Task: estimate the SevenNet-0 (machine-learned potential) result for rhombohedral Mg2Zn3S4Te [R3m] ((0001)-plane biaxial strain: +1.5%).
Answer: frequency of the lowest Γ-point optical mode (negative values denote imaginary frequencies) 19.96 cm-1

Q: What does rVV10 give for monoclinic PtSeTe [C2/m]?
A: The frequency of the lowest Γ-point optical mode (negative values denote imaginary frequencies) is 70.11 cm-1.

Q: What does DFT-PBEsol give for NbCo2Zn [Fm-3m] (+1.2% biaxial strain in the (001) plane)?
A: The frequency of the lowest Γ-point optical mode (negative values denote imaginary frequencies) is 197.0 cm-1.

Q: What does SevenNet-0 (machine-learned potential) give for cubic MgHfIr2 [Fm-3m]?
A: The frequency of the lowest Γ-point optical mode (negative values denote imaginary frequencies) is 60.95 cm-1.

Q: What does HSEsol give for Rb2Cu2HfS4 [C222] (-1.5% uniaxial strain along [001])?
A: The frequency of the lowest Γ-point optical mode (negative values denote imaginary frequencies) is 48.90 cm-1.

Task: estimate the DFT-r2SCAN result for MgCd2SeSTe [Cm] (+3% biaxial strain in the (001) plane).
Answer: frequency of the lowest Γ-point optical mode (negative values denote imaginary frequencies) 50.73 cm-1

Q: What does DFT-r2SCAN give for tetragonal BaMgCu [P4/nmm]?
A: The frequency of the lowest Γ-point optical mode (negative values denote imaginary frequencies) is 44.48 cm-1.

Q: What does DFT-r2SCAN give for CaLa2VO6 [R-3]?
A: The frequency of the lowest Γ-point optical mode (negative values denote imaginary frequencies) is 66.95 cm-1.

Q: What does DFT-PBEsol give for Ta2Nb2CN [P3m1] (-1% biaxial strain in the (11-20) plane)?
A: The frequency of the lowest Γ-point optical mode (negative values denote imaginary frequencies) is 74.15 cm-1.

Task: estimate the DFT-PBEsol result for tetragonal Ti3Mo2 [I4/mmm].
Answer: frequency of the lowest Γ-point optical mode (negative values denote imaginary frequencies) 58.69 cm-1

Task: estimate the DFT-PBEsol result for rhombohedral ordered HgS0.8Te0.2 [R3m].
Answer: frequency of the lowest Γ-point optical mode (negative values denote imaginary frequencies) 13.66 cm-1

Experiment gives BeO (P63mc) a thermal conductivity of 272 W/(m K) (ceramic, 300 K, 2% porosity). Experiment gives BeO (bromellite, P63mc) a thermal conductivity of 370 W/(m K) (in the basal plane). Experiment gives BeO (wurtzite, P63mc) a thermal conductivity of 250 W/(m K) (ceramic).
Q: What does DFT-r2SCAN give for tetragonal beryllia (BeO) [I4/m]?
A: The frequency of the lowest Γ-point optical mode (negative values denote imaginary frequencies) is 249.5 cm-1, the lattice thermal conductivity at 300 K, averaged over x, y and z is 100.5 W/mK, the basal-plane (⊥ c) lattice thermal conductivity at T = 300 K is 86.90 W/mK, the lattice thermal conductivity parallel to c (300 K) is 127.6 W/mK and the average lattice thermal conductivity of the isotopically pure crystal at 300 K is 100.8 W/mK.